First-principles data

Calculations on a Va$_{\mathrm{In}}$-Sn$_{\mathrm{In}}$ pair in CuAu-I ordered In$_{0.5}$Ga$_{0.5}$As (P-4m2) (an ordered alloy) with HSE06 hybrid DFT (remark: Sn_In–v_In can rearrange into a lower defect; v_In can rearrange into a lower defect) yield a binding energy (positive if they attract) (Fermi level at the valence band's top) of 0.28 eV, a binding energy (positive if they attract) (Fermi level at mid-gap) of 0.48 eV, a binding energy (positive if they attract) (Fermi level at the conduction band's bottom) of 0.80 eV and a binding energy (positive if they attract) (between neutral defects) of 0.91 eV.

Calculations on a Si$_{\mathrm{N}}$-Mg$_{\mathrm{Si}}$ pair in beta-Si$_3$N$_4$ with HSE06 hybrid DFT yield a binding energy (positive if they attract) (Fermi level at the valence band's top) of 9.04 eV, a binding energy (positive if they attract) (Fermi level at mid-gap) of 1.47 eV, a binding energy (positive if they attract) (Fermi level at the conduction band's bottom) of -1.15 eV and a binding energy (positive if they attract) (between neutral defects) of 5.94 eV.

Calculations on Ga on Zr's site next to Sc on Zr's site in monoclinic ZrO2 (P21/c) with PBE0 yield a binding energy (positive if they attract) (Ga_Zr(-1) + Sc_Zr(-1) → Ga_Zr–Sc_Zr(-2)) of -0.09 eV.

Calculations on a Sn$_{\mathrm{In}}$-Mg$_{\mathrm{Zn}}$ pair in InGaZnO$_4$ (P2/m) (an ordered alloy) with HSE06 hybrid DFT yield a binding energy (positive if they attract) (Fermi level at the valence band's top) of 0.01 eV, a binding energy (positive if they attract) (Fermi level at mid-gap) of 0.01 eV, a binding energy (positive if they attract) (Fermi level at the conduction band's bottom) of 0.01 eV and a binding energy (positive if they attract) (between neutral defects) of 0.01 eV.